First-principles data

hureaulite (Mn5(HPO4)2(PO4)2·4H2O); r²SCAN+U; effective mass of electrons at an angle of 4° to the crystallographic a axis 0.46 m0; electron effective mass perpendicular to that direction 0.50 m0
K2SrNpTe4 (space group P2/m); r²SCAN+rVV10; electron effective mass along the b axis 2.1 m0; effective mass of electrons at an angle of 2° to the crystallographic a axis 19 m0
Tl3Ba2PaO6 (space group C2/m); r2SCAN meta-GGA; effective mass of electrons at an angle of 10° to the crystallographic a axis 0.32 m0; m_e* (10° from c*) 1.1 m0; electron effective mass along the b axis 1.5 m0
RbKMnCl4 (space group P2_1/m); r²SCAN+U+rVV10; effective mass of electrons at an angle of 9° to the crystallographic c axis 0.69 m0; electron effective mass perpendicular to that direction 0.58 m0
BaGeSe2 (space group C2/c); r²SCAN+rVV10; effective mass of electrons at an angle of 6° to the crystallographic a axis 0.35 m0; electron effective mass along the b axis 0.36 m0; m_e* (6° from c*) 3.8 m0
C16H15NO4S (space group P-1); r²SCAN+rVV10; electron effective mass m* along a direction tilted 13° from the reciprocal axis b* 2.5 m0; effective mass of electrons at an angle of 11° to the crystallographic c axis 9.5 m0; electron effective mass m* along a direction tilted 4° from the reciprocal axis a* 15 m0
YZnPO (space group R-3m); r2SCAN meta-GGA; effective mass of conduction electrons within the a–b plane 0.75 m0; electron effective mass m_e* along the c direction 1.3 m0
Cu2ZrSe2S (space group C2/m); r2SCAN meta-GGA; electron effective mass along the b axis 0.45 m0; m_e* at 6° from [101] 1.2 m0; effective mass of electrons at an angle of 20° to the crystallographic c axis 3.0 m0